First-principles data

## La3CoAl3Si2 (P-62m, No. 189)
r²SCAN results
net magnetic moment μ: 0.00 μ_B/atom

## Fe4NiPd3 (I4/mmm, No. 139), double counting: fixed, bands: r2scan, kelvin: 600
r²SCAN+DMFT at 600 K with a fixed double counting results
relative DMFT spectral weight of the magnetic ions at the poorer gap edge (taken as 0 for no gap or a gap set by a wide band): 0.00 %
mean long-time local moment on iron in dynamical mean-field theory: 2.59 μ_B

## ZnInVCl6 (C2)
r²SCAN+U+rVV10 shifted to the HSE06 gap results
theoretical E_onset − Eg: 0.19 eV
energy at which direct absorption first reaches 10 per micrometre: 1.86 eV
direct optical absorption coefficient α at λ = 589 nm: 11 per μm
ideal solar cell efficiency for a 0.5 μm thick absorber with direct absorption only: 21.2 %

## TeSeBr (P-1, No. 2)
r²SCAN+rVV10 results
net magnetic moment μ: 0.00 μ_B/atom

## Ta5Pt (Cmmm)
r²SCAN results
density of states within about 0.2 eV of the Fermi energy: 0.746 states/eV per atom
isotropically averaged Drude plasma energy: 5.111 eV
ρ0λ averaged over transport directions: 9.787 10⁻¹⁶ Ω m²

## indium oxide (In2O3) (Pbcn, No. 60), vacancy on the In sublattice, in the growth that favours it most
r²SCAN with HSE06 band edges results
remark: further charges may be stable
formation energy E_f of the defect with charge -3 for a Fermi level at the top of the valence band: 11.31 eV

## Mg3TaPt4 (P4/mmm, No. 123)
r²SCAN results
Ta 5d projected DOS at the Fermi level (states/eV per Ta atom): 0.95
Pt 5d projected DOS at the Fermi level (states/eV per Pt atom): 0.20

## ErH2 in contact with AlN(000-1)
r²SCAN with HSE06 band edges results
remark: this method failed its lab check; 4f levels left out
barrier height ΦBn: 2.34 eV
barrier height ΦBp: 3.27 eV

## HfZr2C2 (P3m1)
GGA-PBEsol results
ρ_calc: 8.403 g/cm³
mean NN distance: 2.247 Å
a: 3.279 Å
lattice parameter c: 16.34 Å
average first-shell bond length around the Zr site: 2.278 Å

## ZnSiAsP (I212121, No. 24), vacancy on the As sublattice
r²SCAN with HSE06 band edges results
zero-phonon line (ZPL) for hole capture at q = -1: 0.95 eV
reorganisation energy λ for hole capture by a centre of charge -1: 0.43 eV
avg. phonon energy (h⁺ capture at q = -1): 14 meV
lower-bound Huang-Rhys factor for capture of a hole by the defect with charge -1: 31.8
classical barrier ΔEb for non-radiative hole capture in the -1 charge state: 0.15 eV
PL peak position for radiative hole capture by the -1 charge state: 0.51 eV

## Gd3CuSiS7 (P63, No. 173)
r²SCAN and HSE06 results
total (electronic + ionic) dielectric constant: 15.1

## interface of GaP0.1875As0.8125 with Ga0.5In0.5P, (001) orientation, at the in-plane lattice constant of GaAs
HSE06 with spin–orbit coupling results
conduction-band edge of the second layer above that of the first layer: 0.0778 eV
valence-band edge of the first layer above that of the second layer: 0.403 eV
theoretical band gap Eg of the first layer: 1.46 eV
theoretical band gap Eg of the second layer: 1.94 eV

## Co3RhPt12 (P4/mmm)
r²SCAN results
saturation magnetization: 0.56 T
spin polarization P at the Fermi energy: -19 %

## K2AgCu2Cl6 (C2/m, No. 12)
r²SCAN+U+rVV10 results
plasma frequency: 1.43 eV
√⟨v_F²⟩: 2.92 ×10⁵ m/s
bulk resistivity × electron mean free path: 71.2 ×10⁻¹⁶ Ω m²
smallest principal plasma frequency: 0.18 eV
maximum plasma frequency: 2.30 eV
best-axis ρλ: 27.5 ×10⁻¹⁶ Ω m²

## Ba2ZnCd3O6 (C2, No. 5)
GGA-PBEsol results
remark: doubtful
⟨ε∞⟩: 5.453
directionally averaged long-wavelength refractive index: 2.335

## BaSrCu3CmO7 (Pmm2, No. 25)
r²SCAN+U results
EFG Vzz (Ba): 11.1 ×10²¹ V/m²
η of the EFG at Ba: 0.65
magnitude of the Ba quadrupole coupling constant: 63.4 MHz
max. NQR freq. (Ba): 33.9 MHz
EFG Vzz (Sr): -5.40 ×10²¹ V/m²
η of the EFG at Sr: 0.72

## Rb2U3PuO12 (R-3m, No. 166)
r²SCAN+U results
net magnetic moment μ: 0.22 μ_B/atom

## Ta3Nb4W4 (C2/m, No. 12)
r²SCAN results
shear modulus: 59.3 GPa
Young's modulus (Y): 164 GPa
ν: 0.38
ρ_calc: 14.6 g/cm³
bulk modulus B: 229 GPa
universal elastic anisotropy index: 0.40

## C12H16F4O4 (P-1)
r²SCAN+rVV10 results
theoretical direct gap Eg^dir: 5.47 eV

## La2Fe2Ge2N (C2/m, No. 12)
r²SCAN results
number of 4s electrons per germanium atom in filled states: 1.4
Ge 4s-band center vs. EF (occupied states): -8.71 eV
number of 4p electrons per germanium atom in filled states: 3.1
Ge 4p-band center vs. EF (occupied states): -2.50 eV
number of 2p electrons per nitrogen atom in filled states: 4.1
N 2p-band center vs. EF (occupied states): -4.41 eV

## Mg3Sb2(0001)/HfSe2(0001) interface
r²SCAN+rVV10 with HSE06 band edges results
valence-band edge of the film above that of the substrate: 1.01 eV
conduction-band edge of the film above that of the substrate: 0.526 eV

## amorphous GeO2 on GaN
r²SCAN results
remark: a learned potential made the glass
insulator density: 3.559 g/cm³
electronic dielectric constant of the gate insulator: 2.553

## TiMoAs2 (P-3m1, No. 164)
r²SCAN results
optical absorption per unit volume of a small spherical particle in water between 400 and 700 nm: 15 μm²/μm³
optical absorption per unit volume of a small spherical particle in water between 700 and 1350 nm: 4.2 μm²/μm³

## CdTlP3O6 (R3, No. 146)
r²SCAN results
total (electronic + ionic) dielectric constant: 8.3